crystal & symmetry & theory & unit cell volume (24 atoms) [Å³] \\
\hline
SnAlV$_{6}$ & P3 & PET-MAD-S 1.6 (machine-learned potential) & 346.7 \\